First-principles data

When BiKNaNbO6 (space group F-43m) is calculated with revTPSS (remark: doubtful: the cell and its end members may not have kept one structure), the energy of mixing ΔE_mix (reference states: K2BiNbO6 and Na2BiNbO6, both in space group Fm-3m) is 1.475 meV/atom.